formula, symmetry, theory, result
Nb5VMo6, Immm, r2SCAN, cell volume V (24 atoms) 391.2 Å³; volume per atom 16.30 Å³
copper iron tin sulfide, I-42m, r2SCAN, cell volume V (Z = 2) 315.4 Å³
CaLaNi2Pb2, P-3m1, r2SCAN, cell volume V (Z = 1) 138.7 Å³; volume per atom 23.12 Å³
Y5C, C2/m, r2SCAN, cell volume V 701.3 Å³; number of formula units Z 4
Mg4GaSn5, P4/mmm, PBEsol, cell volume V 231.1 Å³; number of atoms in the cell 10; volume per atom 23.11 Å³
SrCuO2, P6/mmm, r²SCAN+U, cell volume V 192.4 Å³; number of formula units Z 3
ZrTiGe2N5, P21/m, r2SCAN, cell volume V 644.8 Å³; number of atoms in the cell 54
Sc2BiSb5S12, P1, LDA, cell volume V 490.3 Å³; number of formula units Z 1